DFT results

With r2SCAN+rVV10, we obtain for AuScSnTe3 (space group Cmcm) a bulk resistivity times mean free path along the axis where the product is largest of 188 ×10⁻¹⁶ Ω m².
With r2SCAN, we obtain for hexagonal CaLaPd<sub>4</sub>Sn<sub>2</sub> (space group P-6m2) a bulk resistivity times mean free path along the axis where the product is largest of 17.5 ×10⁻¹⁶ Ω m².
With r2SCAN+rVV10, we obtain for monoclinic AuAsTe (space group Cm) a bulk resistivity times mean free path along the axis where the product is largest of 24.0 ×10⁻¹⁶ Ω m².
With r2SCAN, we obtain for ScGaAl (space group P-6m2) a bulk resistivity times mean free path along the axis where the product is largest of 19.9 ×10⁻¹⁶ Ω m².
Calculations on hexagonal ZrFe<sub>6</sub>Sn<sub>6</sub> (space group P6/mmm) with r2SCAN yield a bulk resistivity times mean free path along the axis where the product is largest of 106 ×10⁻¹⁶ Ω m².
Calculations on tetragonal Ba<sub>2</sub>Ni (space group P4<sub>2</sub>/mnm) with r2SCAN yield a bulk resistivity times mean free path along the axis where the product is largest of 55.5 ×10⁻¹⁶ Ω m².
Calculations on BaRh4As2 (space group P42/mnm) with r2SCAN yield a bulk resistivity times mean free path along the axis where the product is largest of 30.3 ×10⁻¹⁶ Ω m².
With r2SCAN, we obtain for hexagonal Ta<sub>4</sub>GeC<sub>2</sub>As (space group P-6m2) a bulk resistivity times mean free path along the axis where the product is largest of 20.7 ×10⁻¹⁶ Ω m².